Calculated properties

Within r2SCAN+rVV10 with HSE06 band edges, CaTe(100) with a BeO(11-20) overlayer is found to have a valence offset (film less substrate) of -4.21 eV and a conduction offset (film less substrate) of 3.36 eV. tetragonal CaPtSiGe2 [I4mm, No. 107] ((110) plane strained biaxially by +2.4%) was studied in DFT-r2SCAN, where its lattice constant a equals 4.376 Å, its lattice constant c equals 10.15 Å, its density equals 6.987 g/cm³, its mean distance to the nearest neighbour equals 2.584 Å, its shortest distance from Pt to its first shell of neighbours equals 2.346 Å and its longest distance from Pt to its first shell of neighbours equals 2.526 Å.